Computed values

GeSi₃ in #156, biaxial ε_∥ = -1.6%, (0001) plane / HSE06 / calculated bandgap: 1.04 eV